First-principles data

With DFT-PBEsol, we obtain for CsCl-type AlCo (-0.5% biaxial strain in the (001) plane) a resistivity at 300 K of 3.8 μΩ cm. In the lab, unstrained AlCo (Pm-3m) shows a resistivity of 16.6 μΩ cm.
Calculations on the molybdenum phosphide MoP (space group P-6m2, No. 187) (+4.5% biaxial strain in the (10-10) plane) with DFT-PBEsol yield a resistivity at 300 K of 15.6 μΩ cm.
Calculations on δ-HfN (at 3 GPa) with DFT-PBEsol yield a resistivity at 300 K of 10.7 μΩ cm. Measurements on HfN (fcc, Fm-3m) at ambient pressure find a resistivity of 33 μΩ cm.
With DFT-PBEsol, we obtain for the Ta-Ru-Al compound TaRu<sub>2</sub>Al (space group P4/mmm, No. 123) a resistivity at 300 K of 11.1 μΩ cm.